First-principles data

## AgCsI8Mn2 [R-3]
r2SCAN+U+rVV10 results
ρλ along the worst axis: 160 ×10⁻¹⁶ Ω m²
transport spin polarization: 100 %

## GaN covered by a-In0.6Si0.4O1.7
r2SCAN with hybrid band edges results
remark: a learned potential made the glass
valence band lineup (GaN measured from In0.6Si0.4O1.7): 1.352 eV

## Sn3Se4 [R-3m]
HSE06 results
calculated E_g: 0.00 eV

## Péligot's salt (ClCrKO3)
r²SCAN results
B_0: 16 GPa

## AgBa2O6U [C2/m]
r²SCAN results
distance to the convex hull: 29 meV/atom
E_coh: 5.66 eV/atom
mass per unit volume: 7.34 g/cc
formation energy E_f calculated with spin–orbit coupling (SOC): -2.740 eV/atom

## AlC2CuV4 [P-6m2]
r²SCAN results
V/N: 11.6 Å³/atom

## Ba2Fe2LiN3 [C2/c], at 300 kelvin
r²SCAN results
lattice heat conductivity: 3.3 W/mK
κ_L (isotopically pure): 3.4 W/mK
phonon thermal conductivity for a grain size of 100 nm: 2.4 W/mK
lattice thermal diffusivity (D_lat): 1.7 mm²/s
isochoric heat capacity per unit volume: 2.00 MJ/(m³ K)
heat-capacity-weighted anharmonic linewidth (% of frequency): 2.0

## AuPt2Zr [I-4m2]
r²SCAN results
ρλ along the worst axis: 18.7 ×10⁻¹⁶ Ω m²

## AgBr5 [P21/m]
r2SCAN+rVV10 results
per-atom electron population of the occupied Ag(4d) states: 9.9
occupied Ag 4d band centre relative to the VBM: -2.14 eV
per-atom electron population of the occupied Br(4p) states: 5.1
occupied Br 4p band centre relative to the VBM: -2.34 eV

## GaSnTi6 [Pm-3]
r²SCAN results
per-atom electron population of the occupied Ti(3d) states: 2.9
E_F-referenced center of mass of the occupied Ti 3d partial DOS: -1.28 eV
per-atom electron population of the occupied Ga(4s) states: 1.2
E_F-referenced center of mass of the occupied Ga 4s partial DOS: -6.74 eV
per-atom electron population of the occupied Ga(4p) states: 2.9
E_F-referenced center of mass of the occupied Ga 4p partial DOS: -2.23 eV

## FrLiPo [P4/nmm]
r2SCAN+rVV10 results
remark: without LO-TO splitting
highest-frequency Γ mode without LO–TO splitting: 293 cm-1

## BPS4 [I222], F_S center, growth conditions giving the lowest defect formation energy
r2SCAN+rVV10 with HSE06 band edges results
energy of formation for net charge +1 with the electron chemical potential at the VBM: 0.47 eV
energy of formation for net charge 0 with the electron chemical potential at the VBM: 1.49 eV
energy of formation for net charge -1 with the electron chemical potential at the VBM: 3.15 eV